Simulation summary

HgBeTe2 [I-42d], holes by r2SCAN with spin–orbit coupling → Seebeck coefficient at 300 K (doping 1e+18 per cm³) 440 μV/K, Seebeck coefficient at 300 K (doping 1e+19 per cm³) 251 μV/K, Seebeck coefficient at 300 K (doping 1e+20 per cm³) 95 μV/K, Seebeck coefficient at 300 K (doping 1e+21 per cm³) 30 μV/K
Hf4S5Se3 [Pm] by r2SCAN+rVV10 (remark: without LO-TO splitting) → highest zone-center phonon frequency 323 cm⁻¹